compound  symmetry  theory  result
tungsten osmium telluride W2OsTe4  P-1  hybrid DFT (HSE06)  unit-cell volume 358.9 Å³; number of formula units Z 2; volume per atom 25.64 Å³
Zr3TiTe8  R-3m  rev-vdW-DF2  unit-cell volume (hexagonal axes) 1086 Å³; number of formula units Z 3; volume per atom 30.18 Å³
Mg-Zr-Ru-Rh compound MgZrRuRh  F-43m  PET-OMat-S (machine-learned potential)  unit-cell volume (16 atoms) 261.4 Å³
gold silver antimonide AuAgSb  F-43m  r2SCAN+SOC  unit-cell volume 271.3 Å³; number of atoms in the cell 12; volume per atom 22.61 Å³
LuNi4As2  P42/mnm  DFT (r2SCAN)  unit-cell volume (Z = 2) 189.4 Å³
Nb5C4N  P3m1  DFT (r2SCAN)  unit-cell volume 111.5 Å³; number of formula units Z 1
NiMo2O6  P21212  hybrid DFT (HSE06)  unit-cell volume 386.6 Å³; number of atoms in the cell 36; volume per atom 10.74 Å³
CaAsS3  P2_1/c  DFT (r2SCAN)  unit-cell volume (20 atoms) 470.4 Å³; volume per atom 23.52 Å³
Al2TeO6  P-31m  hybrid DFT (HSE06)  unit-cell volume 82.80 Å³; number of atoms in the cell 9
garnet-type Cd3Sc2Ge3O12  -  DFT (r2SCAN)  unit-cell volume (Z = 8) 1941 Å³
Sn4Si3C  P3m1  DFT-LDA  unit-cell volume 184.9 Å³; number of formula units Z 1
Sr2In2O5  C2/m  r2SCAN+rVV10  unit-cell volume (Z = 2) 263.8 Å³